RhBO3 [P6322] by r2SCAN meta-GGA -> electronic part of the relative permittivity at the r²SCAN level 7.79
GaYN2 [P-4m2] by DFT (PBEsol) -> lowest Γ-point phonon frequency excluding acoustic modes (imaginary reported as negative) 162.2 cm-1, mean electronic dielectric constant ε_∞ 7.201, directionally averaged long-wavelength refractive index 2.683
Zn8S5Se3 [P3m1] by DFT (PBEsol) -> formation energy from the elements -0.75 eV/atom
Zr2OSe3 [P-3m1] by r²SCAN+rVV10 -> formation energy from the elements -2.09 eV/atom
AlBNAs [R3m], -3% uniaxial strain along [0001], other dimensions held by PBE+rVV10L -> E(ε) − E(0) 12.83 meV/atom, σ (uniaxial, tension positive) -11.03 GPa
Pt3Ga7 [Im-3m] by r²SCAN+rVV10 -> total magnetic moment per atom 0.00 Bohr magnetons per atom
HfTi3Os4 [Im-3m] by phonons alone in r²SCAN, at 300 K -> r2SCAN electron mean free path at 300 K 57.9 nm
Hf2TiSe4Te2 [P3m1], +2.4% biaxial strain in the (0001) plane, other dimensions held by PBE+D3(BJ) -> calculated VBM–CBM gap 0.00 eV